- CrPt2Cd [P4/mmm]: PBEsol+DMFT largest long-lived d-shell local moment in the paramagnetic state 3.461 μ_B, highest instantaneous on-site magnetic moment of the d electrons 3.711 μ_B
- Fe$_{9}$ZnCd$_{2}$ [Cmmm]: PBEsol+DMFT largest long-lived d-shell local moment in the paramagnetic state 1.394 μ_B, highest instantaneous on-site magnetic moment of the d electrons 2.176 μ_B, QP mass enhancement 3.022
- Sr2SnO4 [P42/ncm], Cr substituting for Sn, 1 in 4: PBEsol+DMFT largest long-lived d-shell local moment in the paramagnetic state 2.064 μ_B, highest instantaneous on-site magnetic moment of the d electrons 2.379 μ_B
- Sr$_{2}$CuO$_{3}$ (distrontium copper trioxide) [Immm], -1.2% isotropic strain within the (001) plane: PBEsol+DMFT largest long-lived d-shell local moment in the paramagnetic state 0.161 μ_B, highest instantaneous on-site magnetic moment of the d electrons 0.767 μ_B, QP mass enhancement 1.703